Calculated properties

tetragonal Zr3NbZn4 (P4/mmm) by r2SCAN → hull distance 87 meV per atom, atomisation energy per atom 3.90 eV atom⁻¹, electronic density of states at the Fermi level N(EF) 0.31 per eV per atom, γ_bare 5.92 mJ/(mol K²), ρ 7.34 g/cm3
monoclinic BaPd2Ga2 (P2_1/c) by r2SCAN → hull distance 0.0 meV per atom, atomisation energy per atom 3.92 eV atom⁻¹, electronic density of states at the Fermi level N(EF) 0.41 per eV per atom, γ_bare 4.85 mJ/(mol K²), ρ 7.09 g/cm3
Sc3Co2ZnIn3 (P-6) by r2SCAN → hull distance 37 meV per atom, atomisation energy per atom 3.73 eV atom⁻¹, electronic density of states at the Fermi level N(EF) 0.72 per eV per atom, γ_bare 15.30 mJ/(mol K²), ρ 6.70 g/cm3
Sr2CaPd4Bi3 (P-4m2) by r²SCAN+rVV10 → hull distance 57 meV per atom, atomisation energy per atom 3.86 eV atom⁻¹, electronic density of states at the Fermi level N(EF) 0.45 per eV per atom, γ_bare 10.6 mJ/(mol K²), ρ 8.36 g/cm3, formation energy with SOC -0.677 eV atom⁻¹